Simulation summary

Task: estimate the HSE06 result for orthorhombic MgAl₄S₇ (space group Pmn2₁).
Answer: optical permittivity ε_opt 4.03, refractive index 2.01, n_max − n_min 0.064, R (below Eg) 0.112 and electronic polarizability 34.3 Å³ per formula unit

Q: What does HSE06 give for tetragonal Sr₂CuO₂F₂ (space group I4/mmm)?
A: The optical permittivity ε_opt is 3.51, the refractive index is 1.87, the n_max − n_min is 0.336, the R (below Eg) is 0.092 and the electronic polarizability is 10.9 Å³ per formula unit.

Q: What does HSE06 give for monoclinic SrMn₃(BO₃)₄ (space group C2)?
A: The optical permittivity ε_opt is 5.42, the refractive index is 2.33, the n_max − n_min is 0.370, the R (below Eg) is 0.159 and the electronic polarizability is 28.5 Å³ per formula unit.

Q: What does r2SCAN and HSE06 give for monoclinic Cu₂AsPO₇ (space group Cm)?
A: The optical permittivity ε_opt is 3.28, the lattice contribution to the static dielectric constant is 5.33, the refractive index is 1.81, the n_max − n_min is 0.146, the R (below Eg) is 0.083 and the electronic polarizability is 13.2 Å³ per formula unit.

Q: What does HSE06 give for Y3WO7 (space group C2221)?
A: The optical permittivity ε_opt is 4.20, the refractive index is 2.05, the n_max − n_min is 0.039, the R (below Eg) is 0.118 and the electronic polarizability is 17.7 Å³ per formula unit.

Q: What does HSE06 give for monoclinic BaMg₃GeN₄ (space group Cm)?
A: The optical permittivity ε_opt is 5.29, the refractive index is 2.30, the n_max − n_min is 0.042, the R (below Eg) is 0.155 and the electronic polarizability is 17.3 Å³ per formula unit.

Q: What does r2SCAN and r2SCAN+rVV10 give for monoclinic Sr₃Sn₂As₄ (space group P2₁/c)?
A: The optical permittivity ε_opt is 9.81, the lattice contribution to the static dielectric constant is 6.50, the refractive index is 3.13, the n_max − n_min is 0.206, the R (below Eg) is 0.266 and the electronic polarizability is 47.2 Å³ per formula unit.

Task: estimate the HSEsol result for rocksalt BaSe.
Answer: optical permittivity ε_opt 4.81
Experiment gives it an electronic permittivity of 4.97 (rock-salt).

Q: What does r2SCAN and r2SCAN+rVV10 give for hexagonal Cs₃Er₂I₉ (space group P6₃/mmc)?
A: The optical permittivity ε_opt is 3.58, the lattice contribution to the static dielectric constant is 3.97, the refractive index is 1.89, the n_max − n_min is 0.009, the R (below Eg) is 0.095 and the electronic polarizability is 69.4 Å³ per formula unit.

Task: estimate the HSE06 result for tetragonal Na₅Sm₄Si₄O₁₆F (space group I4̄).
Answer: optical permittivity ε_opt 2.90, refractive index 1.70, n_max − n_min 0.010, R (below Eg) 0.067 and electronic polarizability 34.9 Å³ per formula unit

Q: What does HSE06 give for monoclinic Rb₂(OH)Br (space group P2₁/m)?
A: The optical permittivity ε_opt is 2.41, the refractive index is 1.55, the n_max − n_min is 0.012, the R (below Eg) is 0.047 and the electronic polarizability is 9.74 Å³ per formula unit.

Q: What does r2SCAN and r2SCAN+rVV10 give for monoclinic CsSbS₆ (space group P2₁/c)?
A: The optical permittivity ε_opt is 5.15, the lattice contribution to the static dielectric constant is 3.31, the refractive index is 2.27, the n_max − n_min is 0.304, the R (below Eg) is 0.151 and the electronic polarizability is 31.6 Å³ per formula unit.

Task: estimate the HSE06 result for monoclinic ThSe₃ (space group P2₁/m).
Answer: optical permittivity ε_opt 6.21, refractive index 2.49, n_max − n_min 0.389, R (below Eg) 0.183 and electronic polarizability 17.6 Å³ per formula unit

Task: estimate the r2SCAN result for MgHfO3 (space group R3c).
Answer: optical permittivity ε_opt 3.84, lattice contribution to the static dielectric constant 12.4, refractive index 1.96, n_max − n_min 0.026, R (below Eg) 0.105 and electronic polarizability 6.59 Å³ per formula unit

Q: What does HSE06 give for Cu2Sc2O5 (space group Pna21)?
A: The optical permittivity ε_opt is 4.34, the refractive index is 2.08, the n_max − n_min is 0.091, the R (below Eg) is 0.124 and the electronic polarizability is 12.7 Å³ per formula unit.

Task: estimate the r2SCAN and r2SCAN+rVV10 result for triclinic BaAg₂SiTeSe₃ (space group P1).
Answer: optical permittivity ε_opt 7.09, lattice contribution to the static dielectric constant 6.05, refractive index 2.66, n_max − n_min 0.249, R (below Eg) 0.206 and electronic polarizability 34.7 Å³ per formula unit

Q: What does HSE06 give for Mg2CdZn2S5 (space group I-4m2)?
A: The optical permittivity ε_opt is 4.53, the refractive index is 2.13, the n_max − n_min is 0.012, the R (below Eg) is 0.130 and the electronic polarizability is 28.2 Å³ per formula unit.

Task: estimate the HSE06 result for monoclinic Sr₂SnSe₃ (space group C2/c).
Answer: optical permittivity ε_opt 7.09, refractive index 2.66, n_max − n_min 0.292, R (below Eg) 0.206 and electronic polarizability 28.4 Å³ per formula unit

Q: What does HSE06 give for hexagonal HgP₂ (space group P6₃/mmc)?
A: The optical permittivity ε_opt is 19.6, the refractive index is 4.43, the n_max − n_min is 1.018, the R (below Eg) is 0.399 and the electronic polarizability is 13.9 Å³ per formula unit.

Task: estimate the r2SCAN result for Bi2Sb2Te3Se3 (space group R3m).
Answer: optical permittivity ε_opt 22.43

Task: estimate the HSE06 result for monoclinic GeSi₂As₃ (space group C2/m).
Answer: optical permittivity ε_opt 9.90, refractive index 3.15, n_max − n_min 0.474, R (below Eg) 0.268 and electronic polarizability 24.8 Å³ per formula unit

Task: estimate the r2SCAN result for monoclinic TmP₅ (space group P2₁/m).
Answer: optical permittivity ε_opt 11.8, lattice contribution to the static dielectric constant 1.93, refractive index 3.43, n_max − n_min 0.185, R (below Eg) 0.301 and electronic polarizability 22.3 Å³ per formula unit

Q: What does r2SCAN give for monoclinic Sc₂Se₂S (space group C2/m)?
A: The optical permittivity ε_opt is 8.12, the lattice contribution to the static dielectric constant is 14.5, the refractive index is 2.85, the n_max − n_min is 0.123, the R (below Eg) is 0.231 and the electronic polarizability is 19.5 Å³ per formula unit.

Task: estimate the HSE06 result for triclinic BiZrO₄ (space group P1̄).
Answer: optical permittivity ε_opt 5.21, refractive index 2.28, n_max − n_min 0.092, R (below Eg) 0.153 and electronic polarizability 11.1 Å³ per formula unit